DFT results

Task: estimate the LDA result for cubic Pb7SnTe8 (lead tin telluride) (space group Fm-3m, cubic).
Answer: volume of the conventional unit cell 2041 Å³ and number of formula units Z 4

Task: estimate the PBEsol result for hexagonal Au2Ge (gold germanide) (space group P63/mmc, hexagonal).
Answer: volume of the conventional unit cell (Z = 2) 106.7 Å³

Q: What does PBEsol give for orthorhombic Al3 Co2 Ga1 Hf2 Ir4 Ti4 (space group Fmm2, orthorhombic)?
A: The volume of the conventional unit cell (64 atoms) is 935.9 Å³ and the volume per atom is 14.62 Å³.

Q: What does r2SCAN+rVV10 give for triclinic Cs2NaTaTe4 (cesium sodium tantalum telluride) (space group P-1, triclinic)?
A: The volume of the conventional unit cell is 687.4 Å³ and the number of formula units Z is 2.